Computed values

[r²SCAN] HfGe₂O₆ (C2/c): mass density = 5.52 g cm⁻³, E_compound − E_competing phases = 72 meV per atom, cohesive energy per atom = 5.87 eV atom⁻¹
[r²SCAN] MgYNO (Pca2₁): mass density = 4.597 g cm⁻³, mean nearest-neighbour (NN) spacing = 2.092 Å, length of lattice vector a = 4.915 Å, lattice parameter b = 8.699 Å, cell parameter along the c axis = 4.840 Å, average Y-site bond length (5 nearest neighbors) = 2.388 Å
[r²SCAN] WMoCo₃Al₃ (Pmm2): mass density = 8.368 g cm⁻³, mean nearest-neighbour (NN) spacing = 2.487 Å, length of lattice vector a = 2.879 Å, lattice parameter b = 4.342 Å, cell parameter along the c axis = 8.534 Å, average W-site bond length (14 nearest neighbors) = 2.757 Å
[r2SCAN+rVV10] amorphous Ge35Sb15S50 (remark: a learned potential made the glass): ρ = 3.84 g cm⁻³
[r²SCAN] MnIrS₄ (P2₁/c): mass density = 7.32 g cm⁻³, E_compound − E_competing phases = 109 meV per atom, cohesive energy per atom = 4.24 eV atom⁻¹, total density of states (TDOS) at E_F = 0.09 per eV per atom
[r²SCAN] TaMoNiPt (Pmmm): mass density = 15.08 g cm⁻³, mean nearest-neighbour (NN) spacing = 2.708 Å, length of lattice vector a = 3.802 Å, lattice parameter b = 3.857 Å, cell parameter along the c axis = 3.985 Å, average Ni-site bond length (12 nearest neighbors) = 2.745 Å
[r2SCAN+rVV10] zinc-blende BeSe: mass density = 4.28 g cm⁻³, E_compound − E_competing phases = -943 meV per atom, cohesive energy per atom = 4.24 eV atom⁻¹; vs experiment: density 4.32 g/cm³ (zincblende, calculated (X-ray) density), cohesive energy 725 kJ/mol (heats of formation)
[r2SCAN+U] Sr3ZnV12O32 (Cm): mass density = 3.69 g cm⁻³, E_compound − E_competing phases = 28 meV per atom
[r²SCAN] NdGa₃ (P6₃/mmc): mass density = 7.17 g cm⁻³, E_compound − E_competing phases = 8 meV per atom, total density of states (TDOS) at E_F = 0.28 per eV per atom
[r²SCAN] Si4GeCSn2 (Pm): mass density = 4.300 g cm⁻³, mean nearest-neighbour (NN) spacing = 2.223 Å, length of lattice vector a = 6.744 Å, lattice parameter b = 3.881 Å, cell parameter along the c axis = 6.835 Å, lattice angle β of the conventional cell = 110.3 degrees
[r²SCAN] CaCuAl (I4/mmm): mass density = 3.347 g cm⁻³, mean nearest-neighbour (NN) spacing = 2.716 Å, length of lattice vector a = 4.344 Å, cell parameter along the c axis = 13.74 Å, closest interatomic contact involving copper = 2.536 Å
[r²SCAN] Mg₇₀Cu₂₈.₅Au₁.₅ metallic glass (at.%) (remark: a learned potential made the glass): ρ = 3.41 g cm⁻³
[HSE06+D3] In₂Te (P-3m1): mass density = 6.91 g cm⁻³, E_compound − E_competing phases = 45 meV per atom; vs experiment: In2Te (phase not stated): density 6.47 g/cm³
[r2SCAN+rVV10] Cs2TlAs7 (P212121): mass density = 4.89 g cm⁻³, E_compound − E_competing phases = 32 meV per atom, cohesive energy per atom = 2.84 eV atom⁻¹
[r2SCAN+rVV10] CuGe₂Sb₂ (P3m1): mass density = 6.53 g cm⁻³, E_compound − E_competing phases = 41 meV per atom, cohesive energy per atom = 3.53 eV atom⁻¹, total density of states (TDOS) at E_F = 0.23 per eV per atom
[r²SCAN] CsCd₄As₃ (P4/mmm): mass density = 5.97 g cm⁻³, E_compound − E_competing phases = -14 meV per atom, cohesive energy per atom = 2.06 eV atom⁻¹